{"formula": "RhNiSi", "sg": "Pnma", "xc": "DFT-r2SCAN", "mean Bader basin volume (Ni) [Å³]": 10.9, "mean Bader basin volume (Rh) [Å³]": 15.2, "mean Bader basin volume (Si) [Å³]": 9.7}
{"formula": "CeFeI6", "sg": "P-31m", "xc": "r²SCAN+U+rVV10", "field gradient Vzz (Fe) [×10²¹ V/m²]": -18.8, "field gradient's asymmetry (Fe)": 0.00, "field gradient Vzz (I) [×10²¹ V/m²]": 20.0, "field gradient's asymmetry (I)": 0.94, "quadrupole coupling size (I) [MHz]": 333, "highest NQR line (I) [MHz]": 88.9}
{"formula": "Ni4Mg2C", "sg": "I41/amd", "xc": "DFT-HSE06", "theoretical band gap [eV]": 0.00}
{"formula": "MnSr2As2", "sg": "Ibam", "xc": "r²SCAN+rVV10", "electron density of states mass [m_e]": 0.58, "effective density of conduction states at 300 K [per cm³]": 1.1e+19, "distance to the next conduction band of its spin [eV]": 0.08, "hole mass [m_e]": 1.5, "hole density of states mass [m_e]": 3.0, "effective density of valence states at 300 K [per cm³]": 1.3e+20}
{"formula": "C10H7Cl2NO", "sg": "P-1", "xc": "r²SCAN+rVV10 shifted to the HSE06 gap", "onset of direct absorption at 1 per μm [eV]": 3.37, "theoretical onset above band gap [eV]": 0.07, "onset of direct absorption at 10 per μm [eV]": 3.66, "direct absorption at 589 nm [per μm]": 0.00, "efficiency of an ideal solar cell 0.5 μm thick by direct absorption [%]": 1.7}
{"formula": "Hf2ZrS6", "sg": "Cm", "case": "+2% uniaxial strain along [100]", "xc": "DFT-r2SCAN", "lowest optical phonon at the zone centre (negative if imaginary) [cm⁻¹]": 61.37, "mean electronic relative permittivity": 8.663, "long-wavelength refractive index (mean over directions)": 2.943}
{"formula": "CdS (cadmium sulfide)", "sg": "R3m", "xc": "r²SCAN+rVV10", "energy above hull [meV/atom]": 0.0, "cohesive energy [eV/atom]": 2.99, "density [g/cm³]": 4.79, "expt.": "CdS (P63mc): cohesive energy = 538 kJ/mol (heats of formation); CdS (greenockite, hexagonal, P63mc): density = 4.82 g/cm³"}
{"formula": "Au2PdMg", "sg": "P4/mmm", "xc": "DFT-r2SCAN", "absorption of a small sphere in water (400 to 700 nm) [μm²/μm³]": 20, "absorption of a small sphere in water (700 to 1350 nm) [μm²/μm³]": 3.9}
{"formula": "R-3m NaLuS2(0001) on F-43m GaAs(111)B, fit 3", "xc": "r²SCAN+rVV10", "work of separation [J/m²]": 0.807, "shortest distance across [Å]": 2.29, "interface dipole [eV]": -2.69}
{"formula": "MnY3O6", "sg": "Cmc21", "xc": "r²SCAN+U", "theoretical non-polar reference's band gap [eV]": 1.20}
{"formula": "tetragonal strontium magnesium molybdate", "case": "Mg-on-Mo antisite defect", "xc": "r²SCAN with HSE06 band edges", "remark": "further charges may be stable", "unpaired electrons (charge -1)": 1, "unpaired electrons (charge -2)": 2, "unpaired electrons (charge -3)": 1, "unpaired electrons (charge -4)": 0.00}
{"formula": "Sr2Pd3AgIn4", "sg": "P-4m2", "xc": "DFT-r2SCAN", "formation energy [eV per atom]": -0.59}
{"formula": "Sr4Se3S", "sg": "R-3m", "case": "Se vacancy, site 6c at 0 0 0.25", "xc": "DFT-HSE06", "remark": "further charges may be stable", "transition level above valence band (+2/+1) [eV]": 1.50, "transition level below conduction band (+2/+1) [eV]": 1.59, "transition level above valence band (+1/0) [eV]": 2.58, "transition level below conduction band (+1/0) [eV]": 0.52}
{"formula": "CoCr3Ta2", "sg": "R-3m", "xc": "PBEsol+DMFT", "largest lasting moment of a d shell in the paramagnet [μB]": 0.326, "largest instantaneous moment of a d shell [μB]": 1.959, "mass enhancement of the quasiparticles": 1.286}
{"formula": "Cs5AgO2Te", "sg": "P4/mmm", "xc": "DFT-r2SCAN", "elastic constant C33 [GPa]": 37.35, "elastic constant C44 [GPa]": 5.55, "Poisson's ratio (Hill average)": 0.324, "longitudinal speed of sound in a polycrystal [km/s]": 2.610, "transverse speed of sound in a polycrystal [km/s]": 1.331, "elastic Debye temperature [K]": 130.4}
{"formula": "MnSrF6", "sg": "R-3", "xc": "r²SCAN+U", "energy above hull [meV/atom]": 30, "density [g/cm³]": 3.67, "expt.": "MnSrF6 (BaGeF6 type, R-3m): density = 4.43 g/cm³ (powder, X-ray density)"}